{"formula": "monoclinic RbNaCo2Cl6", "sg": "C2/c", "xc": "r2SCAN+U+rVV10", "average Rb Bader charge [e]": 0.87, "average Na Bader charge [e]": 0.90, "average Co Bader charge [e]": 1.22, "average Cl Bader charge [e]": -0.70}
{"formula": "rhombohedral B2PSb", "sg": "R3m", "xc": "MACE-MPA-0+D3(BJ) (machine-learned potential)", "minimum optical phonon frequency ω_min at the Γ point (imaginary modes negative) [cm-1]": 73.82}
{"formula": "BaYO(BO3)", "sg": "Amm2", "xc": "hybrid DFT (HSE06)", "calculated E_gap [eV]": 5.43}
{"formula": "tetragonal CaAg5In", "sg": "I-4m2", "xc": "DFT (r2SCAN)", "unscreened free-carrier plasma energy ħω_p [eV]": 5.25, "minimum unscreened ħω_p over polarizations [eV]": 5.06, "lowest plasmon energy ħω_pl [eV]": 7.85, "plasmonic figure of merit −ε′/ε″ at 633 nm": 1.9, "percentage of solar radiation absorbed by an opaque slab [%]": 23, "daylight transmittance of a 10 nm film [%]": 40}
{"formula": "monoclinic ZrTiO4", "sg": "P2/c", "xc": "the RPA on formation and cohesion (on r2SCAN's orbitals)", "cohesive energy E_coh from ACFDT-RPA [eV per atom]": 6.77}
{"formula": "tetragonal MgVPt6", "sg": "P4/mmm", "xc": "DFT (r2SCAN)", "D(E_F) with spin-orbit interaction [per eV per atom]": 0.80, "cohesive energy E_c including the spin-orbit interaction [eV per atom]": 5.25}
{"formula": "O as an interstitial at the interface of Er3Si5(0001) on Si(111)", "case": "1.3×10¹⁴ per cm²", "xc": "hybrid DFT (HSE06)", "remark": "another sort of site lies lower; an idealized interface; the same calculation in r2SCAN failed its lab check", "segregation energy from bulk Si [eV]": -1.61, "E(solute at interface) − E(solute in bulk Er3Si5) [eV]": -1.07, "dopant energy difference (Er3Si5 interior minus Si interior) [eV]": -0.54}
{"formula": "Rb3ScV2O8", "sg": "P-3m1", "xc": "DFT (r2SCAN)", "E_above_hull [meV/atom]": 0.0, "cohesive energy [eV per atom]": 5.51, "density ρ [g cm⁻³]": 3.83}
{"formula": "hexagonal Fe2(HPO3)3", "sg": "P63/m", "case": "300 K", "xc": "r2SCAN+U", "frequency at which the normalised accumulated lattice thermal conductivity for 100 nm crystallites reaches 50% [cm-1]": 55, "frequency at which the normalised accumulated lattice thermal conductivity for 100 nm crystallites reaches 90% [cm-1]": 162}
{"formula": "wurtzite GaN", "sg": "P63mc", "case": "Si on Ga's site next to a vacancy of Ga", "xc": "DFT (r2SCAN)", "minimum computed energy of the pair at 4.5 Å relative to the pair at its shortest separation (total charge -2) [eV]": 0.57}
{"formula": "monoclinic Al4SiO8", "sg": "C2/m", "case": "F-for-O substitution (F_{O}), Wyckoff 4i, at 0.16 0 0.21 in direct coordinates", "xc": "hybrid DFT (HSE06)", "(+1/-1) thermodynamic transition level above the valence band edge [eV]": 5.79, "(+1/-1) thermodynamic transition level below the conduction band edge [eV]": 0.84}
{"formula": "tetragonal Sc2MgFe", "sg": "P4/mmm", "xc": "DFT (r2SCAN)", "interband contribution to ε_2 at 3 eV": 9.5, "interband contribution to ε_2 at 5 eV": 6.1}
{"formula": "monoclinic RaAc2F8", "sg": "C2/m", "xc": "DFT (r2SCAN)", "calculated E_gap [eV]": 7.18}
{"formula": "cubic Fr2KAgF6", "sg": "Fm-3m", "xc": "DFT (r2SCAN)", "largest sphere-integrated spin magnetisation [Bohr magnetons]": 0.96}
{"formula": "B0.7Al0.3O1.5 in contact with WS2 monolayer", "xc": "r2SCAN with hybrid band edges", "remark": "a learned potential made the glass; this method failed its lab check", "conduction band discontinuity ΔE_c (positive if higher in B0.7Al0.3O1.5) [eV]": 2.328, "valence band discontinuity ΔE_v (positive if higher in WS2) [eV]": 4.826}
{"formula": "trigonal Bi4As2Se3", "sg": "P-3m1", "case": "interstitial S atom (S_{i})", "xc": "r2SCAN+rVV10, against HSE06's band edges", "donor level below the CBM [eV]": 0.35, "ionisation energy of the defect's deepest level with respect to the closer band edge [eV]": 0.26}
{"formula": "orthorhombic Sr2MnMoN4", "sg": "Pmmn", "xc": "DFT (r2SCAN)", "average spin moment m_s per Mn site including the moments it induces [Bohr magnetons]": 4.87}
{"formula": "triclinic Ba3Te4O11", "sg": "P-1", "case": "free holes", "xc": "HSE06 + spin-orbit coupling", "remark": "The holes are so heavy that they may hop rather than move in bands, which the calculation assumes", "max. power factor/τ (T = 300 K) [×10¹⁰ W/(m K² s)]": 3.5, "max. power factor/τ (T = 600 K) [×10¹⁰ W/(m K² s)]": 3.9, "max. power factor/τ (T = 900 K) [×10¹⁰ W/(m K² s)]": 3.5}
{"formula": "monoclinic Sr2PtRuO6", "sg": "C2/m", "xc": "DFT (r2SCAN)", "bulk resistivity times mean free path along the axis where the product is largest [×10⁻¹⁶ Ω m²]": 129}
{"formula": "Mg2Hf3Ta2N8H2", "sg": "R-3m", "xc": "DFT (r2SCAN)", "energy above the convex hull of competing phases [meV/atom]": 37}
{"formula": "tetragonal CuSnSbS4", "sg": "P4122", "xc": "r2SCAN+rVV10", "E_form [eV per atom]": -0.38}
{"formula": "L21 ScAu2In", "measured": "ScAu2In (CsCl type, Pm-3m): superconducting temperature = 3.02 K", "xc": "DFT (r2SCAN)", "electron-phonon coupling parameter λ_ep": 0.67, "relative contribution of the three lowest phonon branches to λ [%]": 60, "superconducting T_c [K]": 1.4, "superconducting Tc from anisotropic theory [K]": 1.6, "McMillan T_c [K]": 1.7, "T_c^AD [K]": 1.7}
{"formula": "tetragonal Hf2Si", "sg": "I4/mcm", "case": "dilute limit of Sr doping", "xc": "DFT (r2SCAN)", "remark": "it replaces Hf", "enthalpy of solution at saturation [eV]": 3.52, "solute relaxation volume [Å³ per solute atom]": 12.4}
{"formula": "Sm3WO6(BO3)", "sg": "P63", "xc": "hybrid DFT (HSE06)", "high-frequency dielectric constant": 3.93, "optical refractive index": 1.98, "birefringence magnitude": 0.020, "sub-bandgap reflectance": 0.108, "electronic polarizability [Å³ per formula unit]": 20.6}